Calculated properties

At the PBEsol+DMFT at 600 K with a fixed double counting, paramagnetic level, K5Te12Ti6 [C2/m, no. 12] (double counting: fixed, bands: pbesol, kelvin: 600) shows a paramagnet's gap by DMFT of 0.0 eV, a mass enhancement by DMFT of 1.67, an electronic heat capacity coefficient γ by DMFT, per formula unit of 119.5 mJ/(mol K²), a paramagnet's largest lasting local moment along one axis by DMFT of 0.61 μB and a largest instantaneous local moment along one axis by DMFT of 1.64 μB.

At the LDA+U level, Ag2AlO4Sc [R-3m, no. 166] (remark: doubtful) shows a hole mass (harmonic mean over directions) of 1.107 m_e.

According to DFT-r2SCAN, the (011) surface of La2Rh3Al5 [Ibam] has a work function of 3.61 eV.

At the DFT-HSE06 level, Na2NiO3 [Fddd, no. 70] shows a calculated band gap of 2.52 eV.

According to r2SCAN shifted to the HSE06 gap, AgFPbSe [P4/nmm, no. 129] has a refractive index at long wavelengths of 2.85, an electronic permittivity of 8.15, a refractive index at 589 nm of 3.41, a birefringence at long wavelengths of 0.274, a birefringence at 589 nm of 0.693 and an onset of direct absorption at 1 per μm of 2.38 eV.

At the DFT-r2SCAN level, Al2Se2Y5 [Cmce, no. 64] shows an electrons per atom (filled shells, Y 4d) of 2.1, a band centre from the Fermi level (filled shells, Y 4d) of -2.12 eV, an electrons per atom (filled shells, Al 3p) of 2.5, a band centre from the Fermi level (filled shells, Al 3p) of -1.72 eV, an electrons per atom (filled shells, Se 4p) of 4.6 and a band centre from the Fermi level (filled shells, Se 4p) of -4.69 eV.

At the r2SCAN+rVV10 shifted to the HSE06 gap level, C14H12FNO2 [Pc, no. 7] shows a refractive index at long wavelengths of 1.85, an electronic permittivity of 3.44, a refractive index at 589 nm of 1.95, a birefringence at long wavelengths of 0.595, a birefringence at 589 nm of 0.762 and an onset of direct absorption at 1 per μm of 3.66 eV.

At the DFT-r2SCAN level, GaRu2Ti [P4/mmm, no. 123] shows a bulk modulus of 231 GPa.

At the r2SCAN+rVV10 level, copper(II) tetracyanidoborate [C2/m, no. 12] shows a magnetisation of 0.042 T.

According to DFT-r2SCAN, AgGe2Sr [P2_1/m, no. 11] has a unscreened plasma energy of free electrons of 3.33 eV, a least unscreened plasma energy over polarisations of 2.00 eV, a lowest plasmon of 12.64 eV, a sunlight absorbed by an opaque piece of 53 %, a daylight through a 10 nm film of 27 % and a width of hyperbolic range of 0.14 eV.

According to HSE06+SOC, electrons in Zn2SiTe4 [I-42m] has a Seebeck coefficient at 600 K (doping 1e+18 per cm³) of -521 μV/K, a Seebeck coefficient at 600 K (doping 1e+19 per cm³) of -326 μV/K, a Seebeck coefficient at 600 K (doping 1e+20 per cm³) of -156 μV/K and a Seebeck coefficient at 600 K (doping 1e+21 per cm³) of -77 μV/K.

According to r2SCAN+SOC, AgS2Sc [R3m, no. 160] has a valence spin splitting of 39 meV and a conduction spin splitting of 1 meV.